First-principles data

| Compound | Space group | Functional | Remark | net magnetic moment [μB per formula unit] |
|---|---|---|---|---|
| Eu2Cr5O10 | P-1 | r2SCAN+U | the magnetic order is undecided | 10.00 |
| PuBa2Cs3O6 | C2/m, #12 | r2SCAN+U | - | 3.0 |